Within PET-MAD-S 1.6 (machine-learned potential), Au₃Ga₂ [P3̄m1] is found to have a unit cell volume of 95.03 Å³ and a number of atoms in the cell of 5.